HSEsol run on monoclinic TlIn₁₈Sb₅S₃₆ [Pm, No. 6] finished: unit cell volume (60 atoms) = 1444 Å³
rev-vdW-DF2 run on 4H-SnS2 [P63mc] finished: unit cell volume = 138.4 Å³, number of formula units Z = 2
r²SCAN+rVV10 run on BaCaO2 [R-3m] finished: cell volume V (hexagonal axes) = 205.0 Å³, number of atoms in the cell = 12
DFT-PBE run on cubic KOs₂O₆ [Fm3̄m, No. 225] finished: unit cell volume (36 atoms) = 452.5 Å³, volume per atom = 12.57 Å³
r²SCAN+rVV10 run on monoclinic Pr₃GaTe₂ [C2/m, No. 12] finished: conventional cell volume = 758.2 Å³, number of atoms in the cell = 24
DFT (r2SCAN) run on InGa3PSb2As [Pmm2] finished: unit-cell volume (8 atoms) = 211.6 Å³, volume per atom = 26.45 Å³
r²SCAN+D3(BJ) run on SiS [Cmc21] finished: cell volume = 175.8 Å³, number of formula units Z = 4, volume per atom = 21.98 Å³
r²SCAN+U run on monoclinic BaCu₃Ni₃Mn(P₂O₇)₄ [P2, No. 3] finished: unit cell volume = 492.8 Å³, number of atoms in the cell = 44
DFT-PBEsol run on rhombohedral ordered Rb₀.₅NaLi₁.₅P [R3̄m, No. 166] finished: unit cell volume (hexagonal axes) = 549.4 Å³, number of atoms in the cell = 24
optB88-vdW run on hexagonal platinum monoboride (PtB) [P6₃/mmc, No. 194] finished: volume of the conventional unit cell (Z = 2) = 46.03 Å³, volume per atom = 11.51 Å³
PBE+D3(BJ) run on monoclinic GaVS₂Se₂ [P2/m, No. 10] finished: unit cell volume = 115.2 Å³, number of formula units Z = 1, volume per atom = 19.21 Å³
r²SCANh run on Bi2Ti2O7 [P212121] finished: unit cell volume = 567.2 Å³, number of formula units Z = 4